MoGeO₂ (space group C2/m, No. 12) ((010) biaxial strain, ε = -3%) was studied in PBEsol+DMFT (remark: doubtful: differences from other cells or methods may come from unequal k-meshes, smearings or other settings), where its electronic heat capacity coefficient γ equals 3.152 mJ/(mol K²).
melt-quenched amorphous B₃₇Si₈Ta₅W₅₀ was studied in DFT (r2SCAN) (remark: a learned potential made the glass), where its states at Fermi level equals 0.39 per eV per atom and its bare Sommerfeld coefficient equals 1.11 ×10⁻⁴ k_B/K per atom.
CoSn₃ in which Ni and Pb respectively replace 2 of 8 Co and 12 of 24 Sn atoms was studied in DFT (r2SCAN) (remark: it fails the test of stability), where its volume change on forming from the elements equals -5.60 %, its heat of formation equals 0.0503 eV/atom and its energy above competing phases equals 0.0906 eV/atom.
Within DFT (r2SCAN), Fe₁₅Co (space group Pm-3m, No. 221) is found to have a vibrational entropy (50 K) of 16 J/(mol K), a vibrational entropy (100 K) of 94 J/(mol K), a vibrational entropy (200 K) of 275 J/(mol K), a vibrational entropy (298 K) of 413 J/(mol K), a vibrational entropy (600 K) of 678 J/(mol K) and a vibrational entropy (1000 K) of 878 J/(mol K).
FeBr₂F₂ (space group Cmmm, No. 65) was studied in r²SCAN+U+rVV10, where its energy above hull equals 140 meV/atom, its states at Fermi level equals 0.12 per eV per atom, its unenhanced Sommerfeld coefficient equals 1.35 mJ/(mol K²) and its density equals 4.22 g/cm³.
Within DFT (r2SCAN), SrAl₂SiO₃N₂ (space group P2₁2₁2₁, No. 19) is found to have a vibrational entropy (50 K) of 9.0 J/(mol K), a vibrational entropy (100 K) of 33.3 J/(mol K), a vibrational entropy (200 K) of 89.1 J/(mol K), a vibrational entropy (298 K) of 140.4 J/(mol K), a vibrational entropy (600 K) of 261.9 J/(mol K) and a vibrational entropy (1000 K) of 367.2 J/(mol K).
Sc₃C₂F (space group Immm, No. 71) was studied in DFT (r2SCAN), where its energy above hull equals 0.0 meV/atom, its cohesive energy equals 6.25 eV/atom, its states at Fermi level equals 0.02 per eV per atom, its unenhanced Sommerfeld coefficient equals 0.36 mJ/(mol K²) and its density equals 3.84 g/cm³.
MgSnTe₂ (space group R-3m, No. 166) was studied in a learned potential, harmonic, on a structure that the potential relaxed and DFT didn't, where its ratio of the lowest phonon gap's upper edge to its lower (1 if there is no gap) by a learned potential equals 1, its zero-point energy by a learned potential equals 19.3 meV per atom and its vibrational entropy at 298 K by a learned potential equals 181.6 J/(mol K).